Within DFT-PBEsol, ZrSi2C3 (space group Imm2, No. 44) is found to have a computed minimum direct band gap of 0.288 eV. Within r²SCAN+rVV10, Ba6Sb2PCl3 (space group C2/m, No. 12) is found to have a Sb-site Vzz of 6.48 ×10²¹ V/m², a ηQ(Sb) of 0.03, a magnitude of CQ(Sb) of 85.1 MHz, a highest Sb NQR frequency of 25.5 MHz, a P-site Vzz of 1.39 ×10²¹ V/m² and a ηQ(P) of 0.16. Within DFT-r2SCAN, MgPd8As2 (space group Cm, No. 8) is found to have a plasma frequency ωp of 3.48 eV, a r.m.s. Fermi speed of 4.39 ×10⁵ m/s, an electrical resistivity times electron MFP of 18.7 ×10⁻¹⁶ Ω m², a plasma frequency along the direction where it is lowest of 2.85 eV, a Drude plasma energy (maximum over directions) of 4.04 eV and a ρλ product along the best axis of 14.3 ×10⁻¹⁶ Ω m². Within DFT-HSE06, CsRbSnSiTe4 (space group P21/c, No. 14) is found to have a computed minimum direct band gap of 1.96 eV. ScGa2AlO6 (space group C2/c, No. 15) was studied in MACE-MPA-0 (machine-learned potential), where its E_form equals -2.7 eV/atom. Within DFT-PBEsol, Ti2Ag3 (space group C2/m, No. 12) is found to have a lowest q = 0 optical phonon frequency ν_opt (minus sign if imaginary) of 115.1 1/cm. BaIn2Bi2 (space group P63/mmc, No. 194) was studied in r²SCAN+rVV10, where its CIELAB lightness L* equals 76, its redness (a*) equals -1, its CIELAB b* (+ yellow, − blue) equals -3 and its C* (CIELAB color) equals 4. YFe2Ga3 (space group Cmcm, No. 63) was studied in DFT-r2SCAN, where its Y-site Vzz equals -6.57 ×10²¹ V/m², its ηQ(Y) equals 0.21, its Fe-site Vzz equals -5.12 ×10²¹ V/m² and its ηQ(Fe) equals 0.40.